DFT results

C9CoKNi2ThY3 (space group #7) | r2SCAN (remark: the crystal is unstable) | energy given off on taking up solid Mg 0.10 eV per Mg atom
C2Te3Y5 (space group #187) | r2SCAN+rVV10 (remark: the crystal is unstable) | energy given off on taking up solid Mg 0.05 eV per Mg atom